DFT results

Task: estimate the r2SCAN result for Ag2Se2O7 (C2/m, No. 12).
Answer: hole eff. mass (b direction) 0.88 m_0, hole effective mass at 18° from [101] 1.5 m_0 and hole effective mass at 3° from [10−1] 48 m_0